DFT results

NbSn3Se8 (P3m1, No. 156) | MS1 (remark: doubtful: the average over energy may be far from the value at the Fermi level itself, and can even change the other way) | N(E) within ~0.4 eV of E_F: 0.210 states/eV per atom
HfSnS2Te2 (P-3m1), neutral Sn-on-Te antisite, 24-atom cell | rVV10 | N(E) within ~0.4 eV of E_F: 0.483 states/eV per atom